We ran r2SCAN+rVV10 on C17H18O3 in P-1 and found that its energy above hull is 187 meV/atom, its cohesive energy is 4.95 eV/atom and its density is 1.33 g/cm³.
When A15 W3Si is calculated with r2SCAN meta-GGA, the interband ε2 (3 eV) is 24 and the interband ε2 (5 eV) is 15.